[r2SCAN+rVV10] ordered ZnTe0.5Se0.5 in #160: bulk over shear modulus = 2.17, longitudinal sound speed = 4.13 km/s, transverse sound speed = 2.21 km/s, mean sound speed = 2.46 km/s, Debye temperature = 250 K, minimum lattice thermal conductivity = 0.55 W/(m K)
[r2SCAN+rVV10] SiBiP in #156 (remark: metallic, and in good metals electrons carry most of the heat): bulk over shear modulus = 2.10, longitudinal sound speed = 3.40 km/s, transverse sound speed = 1.84 km/s, mean sound speed = 2.05 km/s, Debye temperature = 209 K, minimum lattice thermal conductivity = 0.46 W/(m K)
[DFT (r2SCAN)] CuCrZrS4 in #8: bulk over shear modulus = 2.14, longitudinal sound speed = 5.09 km/s, transverse sound speed = 2.73 km/s, mean sound speed = 3.05 km/s, Debye temperature = 336 K, minimum lattice thermal conductivity = 0.80 W/(m K)
[DFT (r2SCAN)] antiperovskite Sc3InC in #221 (remark: metallic, and in good metals electrons carry most of the heat): bulk over shear modulus = 1.17, longitudinal sound speed = 6.94 km/s, transverse sound speed = 4.39 km/s, mean sound speed = 4.83 km/s, Debye temperature = 541 K, minimum lattice thermal conductivity = 1.2 W/(m K)
[DFT (r2SCAN)] WMoNiP3 in C2/m (remark: metallic, and in good metals electrons carry most of the heat): bulk over shear modulus = 1.91, longitudinal sound speed = 6.43 km/s, transverse sound speed = 3.58 km/s, mean sound speed = 3.98 km/s, Debye temperature = 492 K, minimum lattice thermal conductivity = 1.3 W/(m K)
[DFT (r2SCAN)] La2Cu3AlGe4 in P-4m2 (remark: metallic, and in good metals electrons carry most of the heat): bulk over shear modulus = 1.93, longitudinal sound speed = 4.81 km/s, transverse sound speed = 2.66 km/s, mean sound speed = 2.96 km/s, Debye temperature = 333 K, minimum lattice thermal conductivity = 0.80 W/(m K)
[r2SCAN+rVV10] TcBr3 (technetium tribromide) in #59: bulk over shear modulus = 2.00, longitudinal sound speed = 2.40 km/s, transverse sound speed = 1.32 km/s, mean sound speed = 1.47 km/s, Debye temperature = 145 K, minimum lattice thermal conductivity = 0.31 W/(m K)
[DFT (r2SCAN)] ScZnGa2 in #123 (remark: metallic, and in good metals electrons carry most of the heat): bulk over shear modulus = 1.35, longitudinal sound speed = 5.33 km/s, transverse sound speed = 3.25 km/s, mean sound speed = 3.59 km/s, Debye temperature = 420 K, minimum lattice thermal conductivity = 1.0 W/(m K)
[r2SCAN+U] MgZnCoF6 in P-31c: bulk over shear modulus = 2.32, longitudinal sound speed = 6.16 km/s, transverse sound speed = 3.23 km/s, mean sound speed = 3.61 km/s, Debye temperature = 481 K, minimum lattice thermal conductivity = 1.4 W/(m K)
[DFT (r2SCAN)] Ni4RhGa5 in P4/mmm (remark: metallic, and in good metals electrons carry most of the heat): bulk over shear modulus = 3.28, longitudinal sound speed = 5.28 km/s, transverse sound speed = 2.46 km/s, mean sound speed = 2.77 km/s, Debye temperature = 357 K, minimum lattice thermal conductivity = 1.1 W/(m K)
[r2SCAN+rVV10] ordered BaTe0.5S0.5 in #166: bulk over shear modulus = 1.75, longitudinal sound speed = 3.76 km/s, transverse sound speed = 2.14 km/s, mean sound speed = 2.38 km/s, Debye temperature = 211 K, minimum lattice thermal conductivity = 0.40 W/(m K)
[DFT (r2SCAN)] Mn5GeB2 in #140 (remark: metallic, and in good metals electrons carry most of the heat): bulk over shear modulus = 1.14, longitudinal sound speed = 6.19 km/s, transverse sound speed = 3.94 km/s, mean sound speed = 4.33 km/s, Debye temperature = 584 K, minimum lattice thermal conductivity = 1.6 W/(m K)
[DFT (r2SCAN)] LuY7O12 in I212121: bulk over shear modulus = 2.25, longitudinal sound speed = 6.58 km/s, transverse sound speed = 3.48 km/s, mean sound speed = 3.89 km/s, Debye temperature = 471 K, minimum lattice thermal conductivity = 1.2 W/(m K)
[r2SCAN+rVV10] Cs6SrBr8 in #148: bulk over shear modulus = 3.12, longitudinal sound speed = 2.35 km/s, transverse sound speed = 1.11 km/s, mean sound speed = 1.25 km/s, Debye temperature = 106 K, minimum lattice thermal conductivity = 0.21 W/(m K)
[r2SCAN+U] FeTiF6 in #2: bulk over shear modulus = 0.81, longitudinal sound speed = 3.56 km/s, transverse sound speed = 2.43 km/s, mean sound speed = 2.65 km/s, Debye temperature = 332 K, minimum lattice thermal conductivity = 0.83 W/(m K)
[DFT (r2SCAN)] SrMg5 in #191 (remark: metallic, and in good metals electrons carry most of the heat): bulk over shear modulus = 1.42, longitudinal sound speed = 5.41 km/s, transverse sound speed = 3.26 km/s, mean sound speed = 3.61 km/s, Debye temperature = 354 K, minimum lattice thermal conductivity = 0.72 W/(m K)
[DFT (r2SCAN)] half-Heusler GdNiBi: bulk over shear modulus = 1.65, longitudinal sound speed = 3.87 km/s, transverse sound speed = 2.24 km/s, mean sound speed = 2.49 km/s, Debye temperature = 261 K, minimum lattice thermal conductivity = 0.58 W/(m K)
[DFT (r2SCAN)] TiMo5 in #65 (remark: metallic, and in good metals electrons carry most of the heat): bulk over shear modulus = 2.43, longitudinal sound speed = 6.34 km/s, transverse sound speed = 3.27 km/s, mean sound speed = 3.66 km/s, Debye temperature = 436 K, minimum lattice thermal conductivity = 1.1 W/(m K)
[DFT (r2SCAN)] La2MgZn3In4 in P-4m2 (remark: metallic, and in good metals electrons carry most of the heat): bulk over shear modulus = 1.71, longitudinal sound speed = 4.08 km/s, transverse sound speed = 2.34 km/s, mean sound speed = 2.60 km/s, Debye temperature = 270 K, minimum lattice thermal conductivity = 0.59 W/(m K)
[DFT (r2SCAN)] YPdPt2Ge2 in #164 (remark: metallic, and in good metals electrons carry most of the heat): bulk over shear modulus = 3.21, longitudinal sound speed = 4.19 km/s, transverse sound speed = 1.96 km/s, mean sound speed = 2.21 km/s, Debye temperature = 253 K, minimum lattice thermal conductivity = 0.67 W/(m K)
[DFT (r2SCAN)] I2O5 in P21/c: bulk over shear modulus = 1.43, longitudinal sound speed = 3.10 km/s, transverse sound speed = 1.87 km/s, mean sound speed = 2.07 km/s, Debye temperature = 246 K, minimum lattice thermal conductivity = 0.61 W/(m K)
[DFT (r2SCAN)] NbWRh6 in #187 (remark: metallic, and in good metals electrons carry most of the heat): bulk over shear modulus = 2.01, longitudinal sound speed = 6.12 km/s, transverse sound speed = 3.35 km/s, mean sound speed = 3.73 km/s, Debye temperature = 459 K, minimum lattice thermal conductivity = 1.2 W/(m K)
[DFT (r2SCAN)] Ti4CBi2 in #139 (remark: metallic, and in good metals electrons carry most of the heat): bulk over shear modulus = 2.10, longitudinal sound speed = 4.18 km/s, transverse sound speed = 2.25 km/s, mean sound speed = 2.52 km/s, Debye temperature = 282 K, minimum lattice thermal conductivity = 0.69 W/(m K)
[DFT (r2SCAN)] Rb2SrP2O7 in #15: bulk over shear modulus = 2.00, longitudinal sound speed = 4.57 km/s, transverse sound speed = 2.50 km/s, mean sound speed = 2.79 km/s, Debye temperature = 328 K, minimum lattice thermal conductivity = 0.83 W/(m K)
[DFT (r2SCAN)] Fe4Ru8GaSi3 in #166 (remark: metallic, and in good metals electrons carry most of the heat): bulk over shear modulus = 1.96, longitudinal sound speed = 6.74 km/s, transverse sound speed = 3.72 km/s, mean sound speed = 4.14 km/s, Debye temperature = 527 K, minimum lattice thermal conductivity = 1.4 W/(m K)
[DFT (r2SCAN)] W2Ni3Pt4 in C2/m (remark: metallic, and in good metals electrons carry most of the heat): bulk over shear modulus = 2.42, longitudinal sound speed = 4.98 km/s, transverse sound speed = 2.57 km/s, mean sound speed = 2.88 km/s, Debye temperature = 358 K, minimum lattice thermal conductivity = 0.98 W/(m K)
[DFT (r2SCAN)] HfMn in #227 (remark: metallic, and in good metals electrons carry most of the heat): bulk over shear modulus = 1.32, longitudinal sound speed = 4.25 km/s, transverse sound speed = 2.61 km/s, mean sound speed = 2.88 km/s, Debye temperature = 330 K, minimum lattice thermal conductivity = 0.78 W/(m K)
[DFT (r2SCAN)] W2Zn9Ga3 in P-3m1 (remark: metallic, and in good metals electrons carry most of the heat): bulk over shear modulus = 1.97, longitudinal sound speed = 4.81 km/s, transverse sound speed = 2.65 km/s, mean sound speed = 2.95 km/s, Debye temperature = 350 K, minimum lattice thermal conductivity = 0.89 W/(m K)
[DFT (r2SCAN)] Sc5Rh2In4 in #55 (remark: metallic, and in good metals electrons carry most of the heat): bulk over shear modulus = 1.83, longitudinal sound speed = 4.83 km/s, transverse sound speed = 2.72 km/s, mean sound speed = 3.02 km/s, Debye temperature = 329 K, minimum lattice thermal conductivity = 0.76 W/(m K)
[r2SCAN+U+rVV10] FeP5O15 in #11: bulk over shear modulus = 1.61, longitudinal sound speed = 4.73 km/s, transverse sound speed = 2.76 km/s, mean sound speed = 3.06 km/s, Debye temperature = 378 K, minimum lattice thermal conductivity = 0.98 W/(m K)
[DFT (r2SCAN)] Ti4Rh5Al in #123 (remark: metallic, and in good metals electrons carry most of the heat): bulk over shear modulus = 3.22, longitudinal sound speed = 5.88 km/s, transverse sound speed = 2.75 km/s, mean sound speed = 3.10 km/s, Debye temperature = 379 K, minimum lattice thermal conductivity = 1.1 W/(m K)
[DFT (r2SCAN)] Y2Pd2Cu3 in #12 (remark: metallic, and in good metals electrons carry most of the heat): bulk over shear modulus = 3.12, longitudinal sound speed = 4.43 km/s, transverse sound speed = 2.10 km/s, mean sound speed = 2.36 km/s, Debye temperature = 271 K, minimum lattice thermal conductivity = 0.71 W/(m K)